HSE06+MBD-FI gives GeNF (P3̄m1) (scheme: MBD-FI, parts: layers) an interlayer binding energy (HSE06+MBD-FI) of 11.7 meV Å⁻².